Calculated properties

Zn3PtSc3Si2 (P-62m, #189) / HSE (remark: doubtful: it includes the strain energy of another functional's geometry) / enthalpy of formation: -0.84 eV atom⁻¹
Cs4H3Br (Pmmm, #47) / r²SCAN+D4 / enthalpy of formation: -0.73 eV atom⁻¹
Bi6PdRh (Pmmn, #59) / r²SCAN / enthalpy of formation: -0.15 eV atom⁻¹
tristrontium dinitride (R-3c, #167) / r²SCAN / enthalpy of formation: -0.65 eV atom⁻¹; vs measured: Sr3N2 (phase not stated): formation enthalpy -390.8 kJ/mol, or -0.8101 eV/atom
orthorhombic OsB2 (Pmmn) / GGA-PBE / enthalpy of formation: -0.21 eV atom⁻¹
T′-La-438 / r²SCAN+U / enthalpy of formation: -2.72 eV atom⁻¹
Sc4AlC2S (P-6m2) / r²SCAN / enthalpy of formation: -1.02 eV atom⁻¹
PuSr3O6 (R-3, #148) / r²SCAN / enthalpy of formation: -3.07 eV atom⁻¹; vs measured: PuSr3O6 (phase not stated): formation enthalpy -3042.1 kJ/mol (single crystal, 298.15 K)
Bi2Sr2S5 (P-3m1, #164) / vdW-DF-cx / enthalpy of formation: -1.21 eV atom⁻¹
SnGaZr4C2 (P-6m2, #187) / r²SCAN / enthalpy of formation: -0.86 eV atom⁻¹
Cu3Pd12Sb4 (I-43d, #220) / r²SCAN / enthalpy of formation: -0.29 eV atom⁻¹
Sr2MnRhO6 (I4/m) / r²SCAN+U / enthalpy of formation: -2.20 eV atom⁻¹
LiSr2MnH6 (Fm-3m) / r²SCAN / enthalpy of formation: -0.49 eV atom⁻¹
Ti5HfC3 (C2/m, #12) / r²SCAN / enthalpy of formation: -0.70 eV atom⁻¹
Co6GeSi (P4/mmm, #123) / r²SCAN / enthalpy of formation: -0.11 eV atom⁻¹
FeOTe (Pmma, #51) / r²SCAN+rVV10 / enthalpy of formation: -0.79 eV atom⁻¹